According to r2SCAN meta-GGA, Cu3Zn (space group Imm2, orthorhombic) has a V_zz at the Zn nucleus of 1.03 ×10²¹ V/m², an electric field gradient asymmetry η at the zinc nucleus of 0.67, an unsigned quadrupole coupling constant (QCC) of Zn of 3.04 MHz and a highest Zn NQR frequency of 0.850 MHz. At the r2SCAN+U level, RbPb2NpI8 (space group P2/m, monoclinic) shows a V_zz at the Rb nucleus of -0.89 ×10²¹ V/m², an electric field gradient asymmetry η at the rubidium nucleus of 0.53, an unsigned quadrupole coupling constant (QCC) of Rb of 2.87 MHz, a highest Rb NQR frequency of 1.50 MHz, a V_zz at the Pb nucleus of -6.51 ×10²¹ V/m² and an electric field gradient asymmetry η at the lead nucleus of 0.48. According to r2SCAN+U, α-MnF4 has a V_zz at the Mn nucleus of 3.97 ×10²¹ V/m², an electric field gradient asymmetry η at the manganese nucleus of 0.23, an unsigned quadrupole coupling constant (QCC) of Mn of 31.7 MHz and a highest Mn NQR frequency of 9.39 MHz. According to r2SCAN meta-GGA, TiTaGaN (space group P-6m2, hexagonal) has a V_zz at the Ti nucleus of 0.97 ×10²¹ V/m², an electric field gradient asymmetry η at the titanium nucleus of 0.00, an unsigned quadrupole coupling constant (QCC) of Ti of 5.82 MHz, a highest Ti NQR frequency of 1.25 MHz, a V_zz at the Ta nucleus of 9.77 ×10²¹ V/m² and an electric field gradient asymmetry η at the tantalum nucleus of 0.00.